r2SCAN predicts that K2TlAcO4 (P2/m) has a mean Bader basin volume (K) of 19.3 Å³, a mean Bader basin volume (Tl) of 18.0 Å³, a mean Bader basin volume (Ac) of 21.6 Å³ and a mean Bader basin volume (O) of 16.3 Å³.
r2SCAN predicts that La4Ga2P (C2/m) has a mean Bader basin volume (La) of 28.2 Å³, a mean Bader basin volume (Ga) of 33.6 Å³ and a mean Bader basin volume (P) of 31.2 Å³.
r2SCAN gives Y5Co2Ag (I4/mcm) a mean Bader basin volume (Y) of 19.5 Å³, a mean Bader basin volume (Co) of 28.7 Å³ and a mean Bader basin volume (Ag) of 36.8 Å³.
r2SCAN gives Sc2AsS (R-3m) a mean Bader basin volume (Sc) of 10.9 Å³, a mean Bader basin volume (As) of 28.8 Å³ and a mean Bader basin volume (S) of 25.9 Å³.
r2SCAN predicts that CaPd4CuSn2 (R-3m) has a mean Bader basin volume (Ca) of 13.2 Å³, a mean Bader basin volume (Pd) of 20.0 Å³, a mean Bader basin volume (Cu) of 11.8 Å³ and a mean Bader basin volume (Sn) of 19.4 Å³.
r2SCAN gives Ba2RhPtGa (P4/nmm) a mean Bader basin volume (Ba) of 29.8 Å³, a mean Bader basin volume (Rh) of 21.6 Å³, a mean Bader basin volume (Pt) of 40.5 Å³ and a mean Bader basin volume (Ga) of 25.6 Å³.
r2SCAN gives Sc8Ga2Al (Immm) a mean Bader basin volume (Sc) of 15.9 Å³, a mean Bader basin volume (Ga) of 36.5 Å³ and a mean Bader basin volume (Al) of 38.1 Å³.
r2SCAN predicts that CaAu2In3 (Pmc2_1) has a mean Bader basin volume (Ca) of 14.2 Å³, a mean Bader basin volume (Au) of 28.3 Å³ and a mean Bader basin volume (In) of 22.5 Å³.
r2SCAN gives Y4PdIn12 (Im-3m) a mean Bader basin volume (Y) of 17.9 Å³, a mean Bader basin volume (Pd) of 21.6 Å³ and a mean Bader basin volume (In) of 26.4 Å³.
r2SCAN predicts that double perovskite Ba2YSbO6 (Fm-3m) has a mean Bader basin volume (Ba) of 22.8 Å³, a mean Bader basin volume (Y) of 11.8 Å³, a mean Bader basin volume (Sb) of 8.7 Å³ and a mean Bader basin volume (O) of 14.0 Å³.
r2SCAN gives Y2ZnGa (P4/mmm) a mean Bader basin volume (Y) of 17.4 Å³, a mean Bader basin volume (Zn) of 26.4 Å³ and a mean Bader basin volume (Ga) of 29.4 Å³.
r2SCAN gives Ca2Ir3AgGe4 (P-4m2) a mean Bader basin volume (Ca) of 13.4 Å³, a mean Bader basin volume (Ir) of 24.7 Å³, a mean Bader basin volume (Ag) of 18.8 Å³ and a mean Bader basin volume (Ge) of 16.5 Å³.
r²SCAN+rVV10 predicts that C9H13ClCuN2O3 (P21) has a mean Bader basin volume (N) of 12.4 Å³, a mean Bader basin volume (H) of 5.1 Å³, a mean Bader basin volume (Cu) of 11.4 Å³, a mean Bader basin volume (C) of 9.1 Å³, a mean Bader basin volume (O) of 16.0 Å³ and a mean Bader basin volume (Cl) of 31.9 Å³.
r2SCAN predicts that CoTa4S8 (P6_3/mmc) has a mean Bader basin volume (Co) of 10.5 Å³, a mean Bader basin volume (Ta) of 12.9 Å³ and a mean Bader basin volume (S) of 21.1 Å³.
r2SCAN gives Na2BaCd2Sn2 (R-3m) a mean Bader basin volume (Na) of 11.1 Å³, a mean Bader basin volume (Ba) of 30.6 Å³, a mean Bader basin volume (Cd) of 32.9 Å³ and a mean Bader basin volume (Sn) of 45.9 Å³.
r2SCAN gives DyCoSi2 (Cmcm) a mean Bader basin volume (Dy) of 15.7 Å³, a mean Bader basin volume (Co) of 14.7 Å³ and a mean Bader basin volume (Si) of 16.8 Å³.
r2SCAN predicts that Sc3Sn4 (Cmcm) has a mean Bader basin volume (Sc) of 13.3 Å³ and a mean Bader basin volume (Sn) of 32.4 Å³.
r2SCAN gives PdSiSb (P2_1/c) a mean Bader basin volume (Pd) of 18.9 Å³, a mean Bader basin volume (Si) of 15.8 Å³ and a mean Bader basin volume (Sb) of 24.0 Å³.
r2SCAN predicts that SrCaSi (Pnma) has a mean Bader basin volume (Sr) of 22.9 Å³, a mean Bader basin volume (Ca) of 16.2 Å³ and a mean Bader basin volume (Si) of 51.7 Å³.
r2SCAN gives Y2Pd5Ge3 (Cmc2_1) a mean Bader basin volume (Y) of 14.7 Å³, a mean Bader basin volume (Pd) of 19.3 Å³ and a mean Bader basin volume (Ge) of 16.7 Å³.
r²SCAN+rVV10 gives C13H6F5N (P-1) a mean Bader basin volume (C) of 9.3 Å³, a mean Bader basin volume (H) of 6.2 Å³, a mean Bader basin volume (N) of 15.7 Å³ and a mean Bader basin volume (F) of 15.1 Å³.
r2SCAN gives Nb10Si6B (P-31m) a mean Bader basin volume (Nb) of 14.4 Å³, a mean Bader basin volume (Si) of 17.7 Å³ and a mean Bader basin volume (B) of 12.0 Å³.
r²SCAN+U gives RbLiCu2(SO4)2(OH)·H2O (Cm) a mean Bader basin volume (Rb) of 24.9 Å³, a mean Bader basin volume (Li) of 3.2 Å³, a mean Bader basin volume (Cu) of 11.8 Å³, a mean Bader basin volume (H) of 2.2 Å³, a mean Bader basin volume (S) of 3.6 Å³ and a mean Bader basin volume (O) of 15.8 Å³.
r2SCAN gives ScPtAg (Cmcm) a mean Bader basin volume (Sc) of 10.1 Å³, a mean Bader basin volume (Pt) of 23.6 Å³ and a mean Bader basin volume (Ag) of 18.7 Å³.
r2SCAN predicts that Ti5AlSn3 (P6_3/mcm) has a mean Bader basin volume (Ti) of 12.6 Å³, a mean Bader basin volume (Al) of 18.4 Å³ and a mean Bader basin volume (Sn) of 27.3 Å³.
r2SCAN gives Sr2Cu3AgP4 (P-4m2) a mean Bader basin volume (Sr) of 17.2 Å³, a mean Bader basin volume (Cu) of 13.4 Å³, a mean Bader basin volume (Ag) of 18.0 Å³ and a mean Bader basin volume (P) of 21.0 Å³.
r2SCAN gives Co4Ni5 (I4/mmm) a mean Bader basin volume (Co) of 10.4 Å³ and a mean Bader basin volume (Ni) of 10.8 Å³.
r²SCAN+U predicts that CrSnGeO6 (P4_2nm) has a mean Bader basin volume (Cr) of 6.9 Å³, a mean Bader basin volume (Sn) of 9.6 Å³, a mean Bader basin volume (Ge) of 6.2 Å³ and a mean Bader basin volume (O) of 11.6 Å³.
r2SCAN gives YMnCo4 (F-43m) a mean Bader basin volume (Y) of 13.4 Å³, a mean Bader basin volume (Mn) of 13.9 Å³ and a mean Bader basin volume (Co) of 14.1 Å³.
r²SCAN+rVV10 predicts that Sr4IrCl3 (P2/c) has a mean Bader basin volume (Sr) of 21.7 Å³, a mean Bader basin volume (Ir) of 50.0 Å³ and a mean Bader basin volume (Cl) of 34.7 Å³.
r2SCAN predicts that BaMg2Pd2Ga2 (R-3m) has a mean Bader basin volume (Ba) of 30.2 Å³, a mean Bader basin volume (Mg) of 6.2 Å³, a mean Bader basin volume (Pd) of 28.8 Å³ and a mean Bader basin volume (Ga) of 25.7 Å³.
r²SCAN+rVV10 predicts that CsZnInAs2 (C2/m) has a mean Bader basin volume (Cs) of 39.7 Å³, a mean Bader basin volume (Zn) of 15.8 Å³, a mean Bader basin volume (In) of 23.2 Å³ and a mean Bader basin volume (As) of 34.5 Å³.